DFT results

According to r2SCAN+D3(BJ), Pt₂La₂IBr (C2/m) has an average bond length from I to its 3 closest atoms of 3.326 angstrom and an average bond length from Br to its 3 closest atoms of 3.119 angstrom.